Computed values

| formula | space group | functional | remark | result |
|---|---|---|---|---|
| Ag₃Se₂Tl | P3̄m1, No. 164 | GGA-PBE | - | total spin moment 0.00 μB per formula unit |
| Ir3Ge7-type Mo₃Sb₇ | - | revTPSS | - | net moment 0.00 μB/formula unit |
| ClFeO₆Rb | P312, No. 149 | r²SCAN | another spin order may be lower | total magnetic moment 2.00 μB/formula unit |
| AlFeLa₂O₆ | C2/m, No. 12 | SCAN | another spin order may be lower | M_tot per f.u. 5.0 μB |
| NiPTc | Pnma, No. 62 | r²SCAN | - | magnetic moment 0.00 μB per formula unit |
| Bi₄Mg₂Sn | R3m, No. 160 | r²SCAN | - | net magnetic moment 0.00 μB per formula unit |
| Cs₂F₂FeO₄S | P2₁, No. 4 | r²SCAN+U | - | total magnetic moment per formula unit 0.00 μB |
| Cs₂FeGeSe₄ | C2, No. 5 | r²SCAN | - | total spin moment 0.00 μB per formula unit |
| Cs₂Mo₃O₁₀ | C2/c, No. 15 | r²SCAN | - | magnetic moment 0.00 μB per formula unit |
| MnNiZr | Amm2, No. 38 | r²SCAN | - | total spin moment 2.59 μB per formula unit |
| CsF₅Zr | P4/m, No. 83 | r²SCAN+rVV10 | - | net moment 0.00 μB/formula unit |
| Al₄CoNiPd₂ | I4mm, No. 107 | optB88-vdW | - | net moment 0.40 μB/formula unit |
| Co₄Ge₃Zn₃ | P3̄m1, No. 164 | r²SCAN | - | total magnetic moment per formula unit 2.58 μB |
| Cr₃FeO₁₂Tb₄ | P2/m, No. 10 | r²SCAN+rVV10 | 4f moments left out | total spin moment 0.00 μB per formula unit |
| Fe2SBr2 | Cmcm | r²SCAN+U+rVV10 | - | net magnetic moment 0.00 μB per formula unit |
| CuFe₂NaTe₄ | Cm, No. 8 | r²SCAN | - | total spin moment 0.00 μB per formula unit |